First-principles data

| Compound | Space group | Functional | Remark | Enthalpy of formation [eV/atom] |
|---|---|---|---|---|
| CdGaAsSe | R3m | DFT-LDA | doubtful: it includes the strain energy of another functional's geometry | -0.4 |
| Cs2NaNbOBr5 | I4mm | r2SCAN meta-GGA | - | -1.9 |
| TiPd2Zn | I4/mmm | r2SCAN meta-GGA | - | -0.6 |
| UPbCa2S6 | R3 | r²SCAN+rVV10 | - | -1.6 |
| Sr3BPO3 | P63/mmc | r²SCAN+D4 | - | -2.6 |
| CsLiSnTe2 | C2/m | r²SCAN+rVV10 | - | -0.8 |
| ordered BaIn0.5Ga1.5 | Cm | HSE06 hybrid DFT | - | -0.5 |
| RhCo3Ti4 | R-3m | r2SCAN meta-GGA | - | -0.5 |
| PtSnV2S7Te | Cm | DFT (PBEsol) | - | -0.5 |
| ordered Ta0.5Nb0.5Bi | Pmm2 | r²SCAN-L | doubtful: it includes the strain energy of another functional's geometry | 0.5 |
| NaLaPbSeTe2 | Cmcm | LAK | doubtful: it includes the strain energy of another functional's geometry | -1.1 |
| Bi14O24Se | P1 | r2SCAN meta-GGA | - | -1.3 |